Compound & Space group & Theory & Result \\
\hline
TiSn₃S₄Te₄ & No. 5 & GGA-PBEsol & volume of the unit cell 636.5 Å³; number of atoms in the cell 24 \\
AlB₂Sb₃ & No. 164 & PBE+D3(BJ) & volume of the conventional unit cell (Z = 2) 245.5 Å³; volume per atom 20.46 Å³ \\